Calculated properties

Formula  Symmetry  Theory  Volume of the unit cell (Z = 1) [Å³]
Co6ZnGaPb4  P6/mmm  PET-OMat-S (machine-learned potential)  212.2